Within HSE06 hybrid DFT, cubic Co3ZrB (space group Pm-3m) is found to have a conventional cell volume (Z = 1) of 55.49 Å³. orthorhombic Cu3Ag (space group Imma) was studied in SevenNet-0 (machine-learned potential), where its conventional cell volume (Z = 4) equals 214.2 Å³ and its volume per atom equals 13.39 Å³. orthorhombic Cu2BaSiS4 (space group I222) was studied in r²SCAN+rVV10, where its conventional cell volume (16 atoms) equals 347.7 Å³ and its volume per atom equals 21.73 Å³. monoclinic Zn3Mg3As4 (space group Cm) was studied in r2SCAN meta-GGA, where its conventional cell volume equals 436.6 Å³ and its number of formula units Z equals 2. monoclinic AsS2 (space group C2) was studied in optB86b-vdW, where its conventional cell volume equals 540.0 Å³, its number of formula units Z equals 8 and its volume per atom equals 22.50 Å³. Within r²SCAN-L, orthorhombic AlCu2 (space group Cmc21) is found to have a conventional cell volume of 156.1 Å³, a number of atoms in the cell of 12 and a volume per atom of 13.00 Å³. cubic Cd3MgS4 (space group P-43m) was studied in MS2, where its conventional cell volume (8 atoms) equals 196.7 Å³. Within MACE-MPA-0 (machine-learned potential), trigonal SiGe (space group P-3m1) is found to have a conventional cell volume of 87.59 Å³, a number of atoms in the cell of 4 and a volume per atom of 21.90 Å³. tetragonal Sn2W5V (space group P-4m2) was studied in r2SCAN meta-GGA, where its conventional cell volume (8 atoms) equals 131.6 Å³. Within r²SCAN+rVV10, triclinic InPO4·H2O (space group P-1) is found to have a conventional cell volume (18 atoms) of 181.6 Å³. Within DFT (PBEsol), tetragonal MgBaO2 (space group P4/nmm) is found to have a conventional cell volume (8 atoms) of 118.8 Å³. Within r²SCAN+rVV10, monoclinic FeCaTeO6 (space group C2) is found to have a conventional cell volume of 223.9 Å³ and a number of atoms in the cell of 18.